Computed values

With BEEF-vdW, we obtain for Ti₂Pt₂Cu₂InAl (P4̄m2) a volume of 15.6 Å³/atom.
Calculations on Co on Mg's site in LaMg2NbN4 (Pmn21) with r2SCAN with HSE06 band edges yield an emission FWHM at 300 K for electron capture in charge state +1 of 0.48 eV.
With r2SCAN with spin–orbit coupling, we obtain for C12H12O3 (P-1) a spin-orbit-induced spin splitting in the valence band of 0.00 meV, a VB spin-splitting coefficient α of 0.00 eV Å, a spin-splitting energy ΔE (CB) of 0.00 meV and a conduction band spin splitting parameter αc of 0.00 eV Å.
Calculations on Ta migration by the interstitial mechanism in YOF (R-3m) (rhombohedral, charge +2, unpaired electrons: 1) with HSE06 (remark: In r2SCAN the search met a form with two or more host atoms on other elements' sites, 2.2 eV under the path's top) yield a migration barrier in the (0 0 1) plane of 4.07 eV.